{"formula": "Sc3CuN", "sg": "Imma", "xc": "DFT (r2SCAN)", "free-carrier plasma energy without interband screening [eV]": 2.51, "lowest unscreened intraband plasma energy over electric-field directions [eV]": 2.27, "lowest plasmon energy [eV]": 12.78, "solar-weighted absorptance of an optically thick sample [%]": 56, "daylight transmittance of a 10 nm film [%]": 34, "hyperbolic bandwidth [eV]": 0.00}